Calculated properties

r²SCAN gives Cu2CmO4 (I4_1/a) an energy above the hull (EAH) of 0.0 meV/atom, a cohesive energy of 5.07 eV/atom, a crystal density of 9.09 g/cm^3, a net magnetisation of 0.00 μB per formula unit and a formation energy with SOC of -1.785 eV/atom.
GGA-PBEsol gives alpha-ThSi2-type LaGe2 (+1.5% uniaxial strain along [001]) a lowest optical-branch frequency at the BZ center (negative for an imaginary mode) of 56.54 cm^-1.